Simulation summary

crystal	symmetry	theory	result
Na3ScF6	Fm-3m	PBEsol	unit cell volume (40 atoms) 578.8 Å³
Ba3ZrSn2O9	P4/mmm	rigid-ion Morse (force field)	unit cell volume 214.6 Å³; number of formula units Z 1
In2Al3PAs4	I-4m2	PBEsol+D3(BJ)	unit cell volume (20 atoms) 473.0 Å³
HfCu5Au6	Immm	r²SCAN	unit cell volume 367.9 Å³; number of formula units Z 2
Pb2FeBiO6	P4/mmm	PBE	unit cell volume 146.6 Å³; number of atoms in the cell 10
cubic KMnF3	-	BLYP	unit cell volume (5 atoms) 78.75 Å³; volume per atom 15.75 Å³
BaSn	Cmcm	PBEsol	unit cell volume (8 atoms) 304.9 Å³; volume per atom 38.11 Å³
Pd6SnSb	P4/mmm	PBEsol	unit cell volume (8 atoms) 126.0 Å³
MnSe2O6	P21/c	PET-OMat-S (machine-learned potential)	unit cell volume 264.8 Å³; number of atoms in the cell 18
Ni2RhSb6	P-31m	r²SCAN	unit cell volume 193.8 Å³; number of formula units Z 1
LaVGe3	P63/mmc	MACE-MPA-0 (machine-learned potential)	unit cell volume 192.3 Å³; number of atoms in the cell 10
SrLaRu	Cmcm	MACE-MPA-0 (machine-learned potential)	unit cell volume 392.4 Å³; number of atoms in the cell 12